Q: What does PBE give for WNbRh3Al7 in P312?
A: The theoretical density is 7.024 g/cm³, the mean NN distance is 2.666 Å, the length of lattice vector a is 4.957 Å, the cell length c is 8.604 Å and the average nearest-neighbor distance at the 12-coordinate Nb site is 2.828 Å.

Q: What does r²SCAN give for LiBO2 (lithium metaborate) in Aem2?
A: The theoretical density is 2.18 g/cm³, the E_hull (compound itself excluded from the hull) is 71 meV atom⁻¹ and the cohesive energy is 5.85 eV per atom.
In experiments on LiBO2 (P21/c), the density is 2.18 g/cm³.

Task: estimate the r²SCAN result for BaAg2MgV2O8 in P-3.
Answer: theoretical density 5.32 g/cm³, E_hull (compound itself excluded from the hull) -9 meV atom⁻¹ and cohesive energy 5.32 eV per atom

Task: estimate the r²SCAN result for Cu4Rh5O10 in C2/m.
Answer: theoretical density 6.61 g/cm³, E_hull (compound itself excluded from the hull) 39 meV atom⁻¹, cohesive energy 4.53 eV per atom and D(E_F) 0.31 per eV per atom

Q: What does r²SCAN give for ScHf2Hg2 in I4/mmm?
A: The theoretical density is 12.48 g/cm³, the E_hull (compound itself excluded from the hull) is 3 meV atom⁻¹, the cohesive energy is 3.83 eV per atom and the D(E_F) is 0.57 per eV per atom.

Q: What does r2SCAN+rVV10 give for HfVF8 in C2/c?
A: The theoretical density is 4.68 g/cm³, the E_hull (compound itself excluded from the hull) is 48 meV atom⁻¹ and the cohesive energy is 5.45 eV per atom.

Q: What does r²SCAN give for Rb7CaLu6F27 in R3?
A: The theoretical density is 5.19 g/cm³, the E_hull (compound itself excluded from the hull) is 76 meV atom⁻¹ and the cohesive energy is 5.24 eV per atom.

Q: What does r2SCAN+rVV10 give for Fe2Ga2S5 in P6_3/mmc?
A: The theoretical density is 4.03 g/cm³, the cohesive energy is 4.14 eV per atom and the D(E_F) is 0.56 per eV per atom.

Q: What does r²SCAN give for TlNO2 (thallium nitrite) in Cmc2_1?
A: The theoretical density is 5.89 g/cm³ and the E_hull (compound itself excluded from the hull) is 142 meV atom⁻¹.
In experiments on TlNO2 (CsCl type, Pm-3m), the density is 5.7 g/cm³ (single crystal, displacement in xylene).

Task: estimate the r2SCAN+rVV10 result for YOBr (yttrium oxybromide) in P4/nmm.
Answer: theoretical density 5.08 g/cm³, E_hull (compound itself excluded from the hull) -109 meV atom⁻¹ and cohesive energy 6.16 eV per atom

Task: estimate the r²SCAN result for HfFe4P2 in P4_2/mnm.
Answer: theoretical density 8.70 g/cm³, E_hull (compound itself excluded from the hull) 4 meV atom⁻¹, cohesive energy 5.11 eV per atom and D(E_F) 0.56 per eV per atom

Q: What does r²SCAN give for LuBi2O4Br in P4/mmm?
A: The theoretical density is 8.94 g/cm³, the E_hull (compound itself excluded from the hull) is -49 meV atom⁻¹ and the cohesive energy is 4.85 eV per atom.

Q: What does r²SCAN give for Li3TaO4 (lithium orthotantalate) in P2/c?
A: The theoretical density is 5.92 g/cm³, the E_hull (compound itself excluded from the hull) is -23 meV atom⁻¹ and the cohesive energy is 5.71 eV per atom.

Q: What does r²SCAN give for Cu4O5 in C2/m?
A: The theoretical density is 6.01 g/cm³, the E_hull (compound itself excluded from the hull) is 79 meV atom⁻¹, the cohesive energy is 3.92 eV per atom and the D(E_F) is 0.24 per eV per atom.

Task: estimate the r²SCAN result for TlSbTe2 (thallium antimony telluride) in R-3m.
Answer: theoretical density 7.05 g/cm³, E_hull (compound itself excluded from the hull) -24 meV atom⁻¹ and cohesive energy 2.54 eV per atom
In the lab, it shows a density of 7.26 g/cm³.

Task: estimate the r2SCAN+D4 result for GaAlCl4 (gallium(I) tetrachloroaluminate) in P4/n.
Answer: theoretical density 2.41 g/cm³ and E_hull (compound itself excluded from the hull) 41 meV atom⁻¹

Q: What does PBEsol give for Zr3Ni16Ru4P6 in Cm?
A: The theoretical density is 8.50 g/cm³ and the D(E_F) is 0.49 per eV per atom.

Q: What does PBE give for TbPdTl in P-62m?
A: The theoretical density is 11.42 g/cm³, the E_hull (compound itself excluded from the hull) is 4 meV atom⁻¹ and the D(E_F) is 0.88 per eV per atom.

Task: estimate the r²SCAN result for Hf2CuAl3 in R-3m.
Answer: theoretical density 8.46 g/cm³, E_hull (compound itself excluded from the hull) -44 meV atom⁻¹, cohesive energy 5.07 eV per atom and D(E_F) 0.58 per eV per atom

Q: What does r²SCAN give for LiCaPb in P-6m2?
A: The theoretical density is 5.42 g/cm³, the cohesive energy is 2.74 eV per atom and the D(E_F) is 0.186 per eV per atom.

Task: estimate the r²SCAN result for Na6Ge2O7 in C2.
Answer: theoretical density 3.23 g/cm³, E_hull (compound itself excluded from the hull) 28 meV atom⁻¹ and cohesive energy 4.15 eV per atom

Task: estimate the optB86b-vdW result for Cu2Br3Cl in P1.
Answer: theoretical density 4.62 g/cm³

Q: What does r2SCAN+rVV10 give for NaLiS in Pnma?
A: The theoretical density is 2.04 g/cm³, the E_hull (compound itself excluded from the hull) is -9 meV atom⁻¹ and the cohesive energy is 3.35 eV per atom.

Q: What does PBE give for LiRh4Al8 in I4/mmm?
A: The theoretical density is 5.20 g/cm³, the cohesive energy is 4.68 eV per atom and the D(E_F) is 0.38 per eV per atom.